{"formula": "trigonal Hg2Zn2S3Te", "sg": "P3m1", "xc": "Stillinger-Weber (force field)", "unit cell volume [Å³]": 193.4, "number of atoms in the cell": 8}
{"formula": "trigonal calcium bismuthide", "sg": "P-3m1", "xc": "r2SCAN+rVV10", "cell volume [Å³]": 175.0, "number of atoms in the cell": 5}
{"formula": "trigonal W5AlN6", "sg": "P3m1", "xc": "HISS+SOC", "cell volume V [Å³]": 135.2, "number of formula units Z": 1}
{"formula": "rhombohedral In2Al3As4Bi", "sg": "R3m", "xc": "PET-OMAD-S (machine-learned potential)", "volume of the conventional unit cell (hexagonal axes, 30 atoms) [Å³]": 799.6}
{"formula": "CrB-type yttrium monosilicide", "xc": "r2SCAN+D3(BJ)-ATM", "cell volume [Å³]": 171.8, "number of formula units Z": 4, "volume per atom [Å³]": 21.47}
{"formula": "Be2Zn2Te3S", "sg": "Cm", "xc": "GGA-PBEsol", "cell volume V (16 atoms) [Å³]": 360.6}
{"formula": "NbAl6", "sg": "C2/m", "xc": "r²SCAN", "cell volume [Å³]": 228.7, "number of formula units Z": 2}
{"formula": "simple cubic germanium", "xc": "MACE-MPA-0 (machine-learned potential)", "unit cell volume [Å³]": 19.93, "number of atoms in the cell": 1}
{"formula": "monoclinic ZnTiTeO6", "sg": "Cm", "xc": "LDA", "unit cell volume [Å³]": 204.8, "number of atoms in the cell": 18}
{"formula": "cubic ZnTeO4", "sg": "F-43m", "xc": "MACE-MPA-0+D3(BJ) (machine-learned potential)", "volume of the conventional unit cell [Å³]": 665.6, "number of atoms in the cell": 24, "volume per atom [Å³]": 27.73}
{"formula": "SrYPt2Ga2", "sg": "P-3m1", "xc": "r²SCAN", "unit cell volume [Å³]": 132.1, "number of formula units Z": 1}
{"formula": "trigonal Ti2SSe2Te", "sg": "P3m1", "xc": "r2SCAN+rVV10", "unit cell volume [Å³]": 136.1, "number of atoms in the cell": 6, "volume per atom [Å³]": 22.69}
{"formula": "rhombohedral AgCuAl2", "sg": "R3m", "xc": "PET-OMAD-S (machine-learned potential)", "cell volume (hexagonal axes) [Å³]": 179.5, "number of atoms in the cell": 12}
{"formula": "hexagonal FGT", "sg": "P6_3/mmc", "xc": "r2SCAN+rVV10", "conventional cell volume [Å³]": 234.1, "number of atoms in the cell": 12, "volume per atom [Å³]": 19.51}
{"formula": "monoclinic Pb2S3", "sg": "C2/c", "xc": "GGA-PBEsol", "volume of the unit cell [Å³]": 490.1, "number of formula units Z": 4}
{"formula": "CsHg2", "sg": "Imma", "xc": "PET-OMat-S (machine-learned potential)", "remark": "doubtful: it relaxed to a cell whose proportions differ from the given one's by over 8%", "unit cell volume [Å³]": 502.3, "number of formula units Z": 4}
{"formula": "3R-LaCuO2", "xc": "PBE+U", "unit cell volume (hexagonal axes, 12 atoms) [Å³]": 223.7, "volume per atom [Å³]": 18.65}
{"formula": "tetragonal La3ReN5", "sg": "I4/mcm", "xc": "r²SCAN", "cell volume (36 atoms) [Å³]": 561.2}
{"formula": "trigonal platinum monoboride", "sg": "P-3m1", "xc": "TM", "unit cell volume (Z = 2) [Å³]": 45.25, "volume per atom [Å³]": 11.31}
{"formula": "tetragonal mercuric telluride", "sg": "P4_2/mnm", "xc": "PBEsol0", "cell volume V [Å³]": 284.6, "number of atoms in the cell": 8}
{"formula": "cubic Ag4(SO4)Se", "sg": "P2_13", "xc": "r²SCAN", "volume of the conventional unit cell [Å³]": 640.0, "number of atoms in the cell": 40}
{"formula": "orthorhombic VCrNi6", "sg": "Amm2", "xc": "r²SCAN", "cell volume V (16 atoms) [Å³]": 176.8}
{"formula": "HfZrO4", "sg": "Pc", "xc": "GGA-PBEsol", "unit cell volume (12 atoms) [Å³]": 138.0, "volume per atom [Å³]": 11.50}
{"formula": "Sr2MgPb3", "sg": "Cm", "xc": "r2SCAN+rVV10", "unit-cell volume (Z = 2) [Å³]": 382.6}